HSE06 predicts that the (10-10) surface of BaZn3(BO3)2F2 (space group P-3) (ending in ZnF (out of ZnBF) over O, B (out of ZnBF) and O, from the bulk band edges) has a valence band maximum below the vacuum level of 8.6 eV.
HSE06 gives a (001)-oriented surface of Cd<sub>4</sub>MgTe<sub>5</sub> (space group I-4m2, #119) (terminated by half a layer of Cd over Te, Cd, Te, Cd, Te and Mg, from the bulk band edges) a valence band maximum below the vacuum level of 5.6 eV.
r2SCAN+U gives the (10-1) surface of NaMnF4 (space group P21/c) (ending in F over F and NaMn, from the bulk band edges) a valence band maximum below the vacuum level of 7.6 eV.
r2SCAN gives a (11-20)-oriented surface of Cd<sub>2</sub>Mg<sub>4</sub>SeS<sub>5</sub> (space group P3m1, #156) a valence band maximum below the vacuum level of 6.1 eV.
r2SCAN+rVV10 gives the (0001) surface of BaPb2(CO3)2F2 (space group R-3m) (ending in Pb over CO3, from the bulk band edges) a valence band maximum below the vacuum level of 5.5 eV.
r2SCAN+rVV10 predicts that a (010)-oriented surface of C<sub>12</sub>H<sub>6</sub>KN<sub>4</sub>O<sub>2</sub>S (space group P2<sub>1</sub>/m, #11) (terminated by O over KC<sub>12</sub>N<sub>4</sub>H<sub>6</sub>S, from the bulk band edges) has a valence band maximum below the vacuum level of 4.9 eV.
HSE06 predicts that the (110) surface of Ag2HgSnSeS3 (space group Cm) (ending in half a plane of Hg over S, from the bulk band edges) has a valence band maximum below the vacuum level of 6.0 eV.
r2SCAN gives the Ca₄AsNSe(100) surface (space group I4mm) (top layer Ca₄AsNSe, then Ca₄AsNSe, from the bulk band edges) a valence band maximum below the vacuum level of 3.5 eV.
r2SCAN gives the (10-1) surface of Ba2In2O5 (space group C2/c) (ending in In2O3 over Ba2O2, from the bulk band edges) a valence band maximum below the vacuum level of 5.8 eV.
r2SCAN predicts that the (100) surface of tetragonal BaTiO3 (space group P4mm) (ending in BaO over TiO2, from the bulk band edges) has a valence band maximum below the vacuum level of 2.9 eV.
HSE06 gives a (10-13)-oriented surface of InSiS<sub>3</sub> (space group P-31m, #162) (terminated by S over S, half a layer of Si, S, In, S and S, from the bulk band edges) a valence band maximum below the vacuum level of 6.7 eV.
HISS gives a sheet of Hf5S6Se4 (space group C2/m) (1 layer) a valence band maximum below the vacuum level of 6.9 eV.
HSE06 predicts that a (10-12)-oriented surface of 2H-InCuO<sub>2</sub> (space group P6<sub>3</sub>/mmc, #194) (terminated by O over CuO, from the bulk band edges) has a valence band maximum below the vacuum level of 5.7 eV.
HSE06 gives a (011)-oriented surface of alpha-CsB<sub>5</sub>O<sub>8</sub> (terminated by B over O, from the bulk band edges) a valence band maximum below the vacuum level of 8.7 eV.
r2SCAN predicts that a (11-20)-oriented surface of Cs<sub>3</sub>B<sub>6</sub>H<sub>12</sub>Se<sub>4</sub>Br (space group P6<sub>3</sub>mc, #186) (terminated by 2 H over Cs, from the bulk band edges) has a valence band maximum below the vacuum level of 5.5 eV.
r2SCAN gives the (10-11) surface of 9R-BaRuO3 (space group R-3m) (ending in BaO over Ba, from the bulk band edges) a valence band maximum below the vacuum level of 2.5 eV.
r2SCAN+rVV10 gives a (110)-oriented surface of ZnHgTe<sub>2</sub> (space group Pmc2<sub>1</sub>, #26) (terminated by ZnHgTe2 over ZnHgTe2, from the bulk band edges) a valence band maximum below the vacuum level of 5.2 eV.
r2SCAN+rVV10 predicts that a (101)-oriented surface of As<sub>2</sub>SeS<sub>2</sub> (space group P2<sub>1</sub>/c, #14) (terminated by AsSeS over As<sub>2</sub>S<sub>2</sub>, from the bulk band edges) has a valence band maximum below the vacuum level of 5.9 eV.
r2SCAN gives a (001)-oriented surface of Ba<sub>2</sub>PdAs<sub>2</sub>O<sub>8</sub> (space group C2/m, #12) (terminated by O over O and Ba, from the bulk band edges) a valence band maximum below the vacuum level of 5.5 eV.
HSE06 gives a (130)-oriented surface of AgYBaSe<sub>3</sub> (space group Cmcm, #63) (terminated by Ag over BaSe, from the bulk band edges) a valence band maximum below the vacuum level of 4.6 eV.
r2SCAN+rVV10 predicts that a (0001)-oriented surface of hexagonal BiNa<sub>3</sub> (space group P6<sub>3</sub>/mmc, #194) (terminated by Na over NaBi, from the bulk band edges) has a valence band maximum below the vacuum level of 2.9 eV.
HSE06 gives the (110) surface of Zn2SnSiAs4 (space group I-42m) (ending in half a plane of Zn over As, from the bulk band edges) a valence band maximum below the vacuum level of 4.9 eV.
r2SCAN gives a (110)-oriented surface of Ti<sub>3</sub>SrBa<sub>2</sub>O<sub>9</sub> (space group Cmm2, #35) (terminated by half a layer of SrO over TiO<sub>2</sub>, from the bulk band edges) a valence band maximum below the vacuum level of 5.5 eV.
LDA predicts that a (11-20)-oriented surface of LiGeBiTe<sub>3</sub> (space group P3m1, #156) (d<sub>slab</sub> = 4.3 Å) has a valence band maximum below the vacuum level of 4.8 eV.
r2SCAN gives a (110)-oriented surface of SrB<sub>4</sub>S<sub>7</sub> (space group Pmn2<sub>1</sub>, #31) (terminated by B over S, from the bulk band edges) a valence band maximum below the vacuum level of 6.3 eV.
r2SCAN predicts that the (100) surface of Sr2SnS5 (space group P21212) (ending in half a plane of Sr2S2 over S, from the bulk band edges) has a valence band maximum below the vacuum level of 4.7 eV.
r2SCAN+rVV10 predicts that a (001)-oriented surface of Ti<sub>2</sub>SrBa<sub>2</sub>O<sub>7</sub> (space group I4/mmm, #139) has a valence band maximum below the vacuum level of 3.4 eV.
TASK gives a freestanding sheet of NiO<sub>2</sub> a valence band maximum below the vacuum level of 8.6 eV.
HSE06 gives a (11-23)-oriented surface of huntite-type HoAl<sub>3</sub>B<sub>4</sub>O<sub>12</sub> (terminated by O over 2 O, O and Ho, from the bulk band edges) (remark: 4f levels left out) a valence band maximum below the vacuum level of 8.6 eV.
r2SCAN+rVV10 predicts that the (100) surface of PbAl2Te4 (space group I422) has a valence band maximum below the vacuum level of 5.9 eV.
r2SCAN+U predicts that a (100)-oriented surface of perovskite MnCaO<sub>3</sub> (space group Pnma, #62) (terminated by 2 O over Ca, from the bulk band edges) has a valence band maximum below the vacuum level of 6.9 eV.
HSE06 gives a (11-1)-oriented surface of K<sub>6</sub>Si<sub>2</sub>OS<sub>6</sub> (space group P2<sub>1</sub>/c, #14) (terminated by half a layer of K over K, half a layer of K and S, from the bulk band edges) a valence band maximum below the vacuum level of 4.3 eV.